DFT results

[r²SCAN+rVV10] tetragonal Te5O4F22 (space group I4_1/a, no. 88): volume of the unit cell (124 atoms) = 1741 Å³, volume per atom = 14.04 Å³
[LAK] Cu3Pt (space group Pm-3m): unit cell volume (Z = 1) = 53.00 Å³